First-principles data

[r2SCAN+rVV10] orthorhombic Ra11Sb10 (Immm): conventional cell volume = 3566 Å³, number of formula units Z = 4
[r2SCAN] AuGaSe2 (P-3m1): conventional cell volume (Z = 1) = 81.71 Å³, volume per atom = 20.43 Å³
[PBE] VSi (F-43m): conventional cell volume (8 atoms) = 169.9 Å³, volume per atom = 21.24 Å³
[r2SCAN] trigonal NbBeLiO3 (P3m1): conventional cell volume = 52.50 Å³, number of atoms in the cell = 6, volume per atom = 8.750 Å³
[AM05] PbSnSe2 (R-3m): conventional cell volume (hexagonal axes) = 330.4 Å³, number of atoms in the cell = 12, volume per atom = 27.53 Å³
[PBE0] cubic manganese hexafluorozirconate: conventional cell volume (Z = 4) = 562.3 Å³
[PET-OMat-S (machine-learned potential)] orthorhombic SnSc8Ge3N2 (Amm2): conventional cell volume (28 atoms) = 534.4 Å³
[CHGNet 0.3.0 (machine-learned potential)] beta-PbLi: conventional cell volume (2 atoms) = 45.11 Å³